Computed values

r2SCAN with HSE06 band edges predicts that fluorine replacing oxygen in tetragonal BaO7Pr2Sc2 (#136) (8j position, fractional coordinates 0.31, 0.31, 0.29, at the defect's most favourable allowed chemical potentials) (remark: further charges may be stable) has a formation energy (EF = Eg/2) of -1.18 eV.
DFT (PBEsol) predicts that monoclinic Ba2CdMgSe6Zn2 (#12) has a mean atomic volume of 24.9 A^3/atom.
DFT (PBEsol) predicts that Ge2SiN4 (Imma) (-2.25% biaxial strain in the (001) plane) has a wavenumber of the lowest-lying optical phonon at the Brillouin zone centre (negative if imaginary) of 166.8 cm^-1, a mean κ_lat (T = 300 K) of 65.69 W/(m K) and a mean κ_lat of the monoisotopic crystal at T = 300 K of 71.05 W/(m K).
r2SCAN meta-GGA predicts that Ti2Rh9Pd (P4/mmm) has a number of electrons in occupied 3d states per Ti atom of 2.7, an EF-referenced center of mass of the occupied Ti 3d partial DOS of -2.46 eV, a number of electrons in occupied 4d states per Rh atom of 8.2, an EF-referenced center of mass of the occupied Rh 4d partial DOS of -2.82 eV, a number of electrons in occupied 4d states per Pd atom of 9.2 and an EF-referenced center of mass of the occupied Pd 4d partial DOS of -3.28 eV.
r2SCAN meta-GGA gives orthorhombic GaRu4Ti3 (#47) an Im ε_inter at ħω = 0.5 eV of 36, an Im ε_inter at ħω = 0.75 eV of 12, an Im ε_inter at ħω = 1 eV of 8.9, an Im ε_inter at ħω = 1.25 eV of 8.8, an Im ε_inter at ħω = 1.5 eV of 20 and an Im ε_inter at ħω = 2 eV of 33.
MACE-MPA-0 (machine-learned potential) gives orthorhombic FeNi4Pt (#47) a bulk modulus K of 208 GPa.
r2SCAN meta-GGA predicts that monoclinic Ge2SSe3Y6 (#12) has an electric field gradient Vzz at Ge of -0.60 ×10²¹ V/m², a quadrupole asymmetry parameter for germanium of 0.29, an absolute value of the nuclear quadrupole coupling constant of germanium of 2.84 MHz, a highest pure quadrupole resonance frequency of germanium of 0.471 MHz, an electric field gradient Vzz at S of -1.23 ×10²¹ V/m² and a quadrupole asymmetry parameter for sulfur of 0.05.
G0W0 with spin-orbit coupling predicts that trigonal Cd3I6Sb2 (#164) has a calculated band gap Eg of 1.65 eV.
r2SCAN meta-GGA predicts that tetragonal Ca3Hg2 (#127) has an unscreened Drude plasma frequency ħω_p of 4.10 eV, a minimum Drude plasma frequency over polarization directions of 3.90 eV, a lowest plasmon energy ħω_pl of 4.03 eV, an energy width of the transparent range above the plasmon of 0.00 eV, a localised surface plasmon Q factor (−ε1/ε2) for 633 nm light of 1.5 and a solar absorptivity of the opaque material of 26 %.
r2SCAN with HSE06 band edges gives CuGa2 on Si(001) (remark: this method failed its lab check) a Schottky barrier Φn of 0.67 eV and a Schottky barrier Φp of 0.45 eV.
r2SCAN meta-GGA predicts that LaWN3 (R3c) has a G of 57.1 GPa, a Young's modulus of 155 GPa, a negative ratio of transverse to axial strain of 0.36, a volumetric mass density of 9.34 g/cm3, a bulk modulus B of 179 GPa and an AU of 5.8.
r2SCAN meta-GGA gives Cu2AuZn2 (C2/m) an electric field gradient Vzz at Cu of -1.26 ×10²¹ V/m², a quadrupole asymmetry parameter for copper of 0.50, an absolute value of the nuclear quadrupole coupling constant of copper of 6.73 MHz, a highest pure quadrupole resonance frequency of copper of 3.50 MHz, an electric field gradient Vzz at Zn of 1.85 ×10²¹ V/m² and a quadrupole asymmetry parameter for zinc of 0.73.